Calculated properties

r2SCAN meta-GGA predicts that wurtz-stannite Cu$_2$MgSiSe$_4$ has a phonon entropy S$_{ph}$(50 K) of 36.8 J/(mol K), a phonon entropy S$_{ph}$(100 K) of 100.0 J/(mol K), a phonon entropy S$_{ph}$(200 K) of 202.4 J/(mol K), a phonon entropy S$_{ph}$(298 K) of 273.6 J/(mol K), a phonon entropy S$_{ph}$(600 K) of 406.4 J/(mol K) and a phonon entropy S$_{ph}$(1000 K) of 507.2 J/(mol K). r2SCAN+rVV10 gives Cr$_4$GeTe$_8$ [F-43m] a phonon entropy S$_{ph}$(50 K) of 77 J/(mol K), a phonon entropy S$_{ph}$(100 K) of 203 J/(mol K), a phonon entropy S$_{ph}$(200 K) of 389 J/(mol K), a phonon entropy S$_{ph}$(298 K) of 510 J/(mol K), a phonon entropy S$_{ph}$(600 K) of 732 J/(mol K) and a phonon entropy S$_{ph}$(1000 K) of 896 J/(mol K).